Calculated properties

According to LAK, Ta5Fe (space group No. 123) (remark: other calculations of this phase find no net moment) has a magnetic moment of 0.54 μB per formula unit. According to r2SCAN, BaLaCu2O6 (space group P4/mmm) has a magnetic moment of 0.00 μB per formula unit. According to r2SCAN, La7Sc (space group Fm-3m) has a magnetic moment of 0.00 μB per formula unit. According to r2SCAN, PdTeO4 (space group No. 14) has a magnetic moment of 0.00 μB per formula unit. According to r²SCAN+rVV10, Sr3PCl3 (space group Pm-3m) has a magnetic moment of 0.00 μB per formula unit. At the HSE06 level, Ac2NiCoO6 (space group No. 148) shows a magnetic moment of 3.0 μB per formula unit. At the r2SCAN level, CaMg2Pt2 (space group No. 123) shows a magnetic moment of 0.00 μB per formula unit. According to r2SCAN, Y6Ni2N (space group No. 14) has a magnetic moment of 0.00 μB per formula unit. According to HSE06, Lu4Sc2IrO12 (space group No. 1) (remark: another spin order may be lower) has a magnetic moment of 3.00 μB per formula unit. At the r²SCAN+U level, CrVO4-III shows a magnetic moment of 0.00 μB per formula unit. At the PBEsol+SOC level, Gd3Si2 (space group No. 127) (remark: another spin order may be lower) shows a magnetic moment of 22.06 μB per formula unit. According to PBE, CoRuNi2Si4 (space group No. 6) has a magnetic moment of 0.27 μB per formula unit. At the r²SCAN+rVV10 level, Sr3ScSbSe3 (space group No. 123) shows a magnetic moment of 0.00 μB per formula unit. At the r2SCAN level, Ca2Au2O3 (space group No. 25) shows a magnetic moment of 0.00 μB per formula unit. At the r2SCAN level, KAu5 (space group No. 191) shows a magnetic moment of 0.00 μB per formula unit. At the revTPSS level, CsRuPtGe2 (space group No. 119) shows a magnetic moment of 0.00 μB per formula unit.